Formula, Symmetry, Functional, Remark, Result
La3MgN, Pm-3m, DFT (r2SCAN), -, unit cell volume (Z = 1) 139.1 Å³
CrMnV2O7, C2, DFT-PBEsol, -, conventional cell volume (Z = 2) 256.9 Å³
NiAs-type magnesium selenide, P63/mmc, DFT-PBEsol, -, cell volume V 81.15 Å³; number of formula units Z 2
ScTa2In4, I4/mmm, DFT-PBEsol, -, unit-cell volume (Z = 2) 289.2 Å³
Mg4AsSe2Cl, I4/mmm, PET-OMAD-S (machine-learned potential), -, volume of the unit cell (Z = 2) 324.7 Å³
Ru2NiGe2Si, P3m1, MACE-MPA-0 (machine-learned potential), -, conventional cell volume 79.24 Å³; number of formula units Z 1
CePdSb2, P4/nmm, DFT (r2SCAN), -, cell volume V (8 atoms) 199.6 Å³; volume per atom 24.95 Å³
BaCuP, P63/mmc, hybrid DFT (HSE06), -, unit cell volume 141.3 Å³; number of formula units Z 2
MgCd5O6, P3m1, MACE-MPA-0 (machine-learned potential), -, cell volume (12 atoms) 195.3 Å³
RbKNiF6, F-43m, DFT (LDA), -, unit cell volume 502.3 Å³; number of atoms in the cell 36
AlC2N, Pmm2, PET-OMat-S (machine-learned potential), -, cell volume V 33.40 Å³; number of atoms in the cell 4; volume per atom 8.350 Å³
Bi2Sn3As6, R3m, DFT (r2SCAN), -, "volume of the conventional unit cell (hexagonal axes, Z = 3) 840.1 Å³"
InGaSSe, Pmn21, DFT (r2SCAN), doubtful: it relaxed to a cell whose proportions differ from the given one's by over 8%, conventional cell volume 199.6 Å³; number of atoms in the cell 8
AuTe2Cl, Cmcm, r2SCAN+rVV10, -, volume of the conventional unit cell (Z = 4) 426.9 Å³; volume per atom 26.68 Å³
RuGe2, C2/m, SG4, -, cell volume V (Z = 4) 182.7 Å³
Rb2CaCoF6, P4/mmm, PBE+U, -, volume of the conventional unit cell (10 atoms) 163.5 Å³; volume per atom 16.35 Å³